Calculated properties

C10H9F2N3O [P-1] by r²SCAN+rVV10 → 2p-projected electron count per C site in the occupied bands 2.6, occupied C 2p band centre relative to the VBM -5.30 eV, 1s-projected electron count per H site in the occupied bands 0.7, occupied H 1s band centre relative to the VBM -5.69 eV, 2p-projected electron count per O site in the occupied bands 4.7, occupied O 2p band centre relative to the VBM -3.63 eV
InGeP [P6_3mc], -4.5% equibiaxial strain in (11-20) by PBEsol → density of states within about 0.2 eV of the Fermi energy 0.333 states/eV per atom, average of the two in-plane principal stresses (tension taken as positive) -2.369 GPa
NaAgAl2Te4 [I-4] by r²SCAN+rVV10 → energy above hull (E_hull) 31 meV per atom, cohesive energy per atom 3.30 eV per atom, mass density 4.53 g/cm^3, formation enthalpy with spin-orbit coupling -0.568 eV per atom
CaCd2NpO6 [R3] by r²SCAN shifted to the HSE06 gap → zero-frequency electronic refractive index 2.03, ε_∞ 4.13, refractive index n (λ = 589 nm) 2.08, zero-frequency electronic birefringence Δn(0) 0.032, Δn at 589 nm 0.035, Abbe number 28
ScZnSi [P63/mmc] by r2SCAN → reflectance dip wavelength 400 nm, dip reflectance 45 %
Mg4O3(OH)2 [P-3m1] by r²SCAN+rVV10 → mass density 3.18 g/cm^3, signed distance to the hull of all other phases (positive above) 13 meV per atom, cohesive energy per atom 4.88 eV per atom
Sc2Se3 [R-3m], element: Se by r²SCAN+rVV10 → E_f(V_Se) at the surface 4.02 eV
Sr2CoSbO6 [I4/m], lattice parameters set to Sr2CoBiO6 values by PBEsol → density of states within about 0.2 eV of the Fermi energy 0.669 states/eV per atom, spin polarization ratio near the Fermi energy -80.94 %, max. atomic spin moment m_s 2.833 Bohr magnetons
BaAl2Se4 [P4/nbm] by r²SCAN+rVV10 → shear modulus 19.5 GPa, Young's modulus E 49.0 GPa, ν 0.25, mass density 4.23 g/cm^3, bulk modulus −V(∂P/∂V) 32.4 GPa, Ranganathan–Ostoja-Starzewski anisotropy index 0.35 [observed: BaAl2Se4 (P4/nnc): density = 4.18 g/cm³ (directly measured density)]
CuAu-type In0.5Ga0.5As, silicon-vacancy pair (Si_In–V_In), ordered alloy by r2SCAN → lowest obtained energy ΔE_min at 5.87 Å defect spacing and charge -2, measured from the closest-pair configuration 0.16 eV, lowest obtained energy ΔE_min at 5.92 Å defect spacing and charge -2, measured from the closest-pair configuration 0.13 eV
CrTiTaO6 [P-31c] by HSE06 → maximum magnitude of the atomic-sphere moment μ(Cr) 2.52 Bohr magnetons
amorphous Si0.63Y0.37O1.064N0.501 by r²SCAN+rVV10 (remark: a learned potential made the glass) → harmonic c_V at 500 K 0.704 J/(g K), harmonic c_V at 600 K 0.742 J/(g K)
K2S2O7 [C2/c] by r2SCAN → m_h* (∥ c) 16 m_0, hole eff. mass (b direction) 39 m_0
BeMnSe2 [I-42d] by r2SCAN → splitting between the top valence band and the next same-spin band 0.00 eV
Pb2Y2O7 [Fd-3m] by r²SCAN + spin-orbit coupling → spin-orbit split-off energy 0.059 eV, spin splitting of the valence band 0.00 meV, α (VB spin splitting) 0.00 eV Å, energy separation of the spin-split conduction bands 0.00 meV, conduction-band spin-splitting coefficient α 0.00 eV Å
Rb2HgF4 [I4/mmm] by r2SCAN → effective mass of holes in the a–b plane 0.63 m_0